DFT results

We ran hybrid DFT (HSE06) on Fe5Co2Pt (R3m) and found that its unit-cell volume (hexagonal axes, Z = 3) is 304.2 Å³ and its volume per atom is 12.68 Å³.
We ran DFT (r2SCAN) on VBe$_{12}$ (vanadium dodecaberyllide) (I4/mmm) and found that its cell volume V (Z = 2) is 215.3 Å³ and its volume per atom is 8.280 Å³.
When Li$_2$Sn$_2$S$_3$ (R-3m) is calculated with r2SCAN+rVV10, the unit cell volume (hexagonal axes) is 436.8 Å³ and the number of formula units Z is 3.
When Ca7Ge4Cl28 (P-1) is calculated with r2SCAN+rVV10, the unit cell volume is 1148 Å³ and the number of atoms in the cell is 39.
When rock-salt PbTe (Fm-3m) is calculated with DFT-LDA, the unit cell volume (8 atoms) is 261.6 Å³.
We ran DFT (r2SCAN) on Sc$_3$Ni$_2$Si$_3$ (Cmcm) and found that its cell volume V (32 atoms) is 499.2 Å³.
When Sr2SnTiO6 (Pmm2) is calculated with SevenNet-l3i5 (machine-learned potential), the unit cell volume (10 atoms) is 131.6 Å³.
We ran SevenNet-l3i5 (machine-learned potential) on Co$_4$Rh (I4/m) and found that its cell volume V is 114.6 Å³ and its number of atoms in the cell is 10.
We ran r2SCAN+U on NiFeO(AsO$_4$) (C2/c) and found that its conventional cell volume is 375.7 Å³, its number of atoms in the cell is 32 and its volume per atom is 11.74 Å³.
We ran DFT (r2SCAN) on Rb$_2$Hg$_2$SnI$_4$ (I4/mmm) and found that its volume of the conventional unit cell is 734.7 Å³ and its number of formula units Z is 2.
When K$_2$GeBr$_6$ (Fm-3m) is calculated with rev-vdW-DF2, the cell volume is 1097 Å³ and the number of atoms in the cell is 36.
We ran DFT (r2SCAN) on Sc2Ni2Tl (Cmmm) and found that its unit cell volume is 175.5 Å³, its number of atoms in the cell is 10 and its volume per atom is 17.55 Å³.